r²SCAN predicts that Zn4Ag7Ca3 (space group C2/m) has an elastic constant (C46) of -4.3 GPa.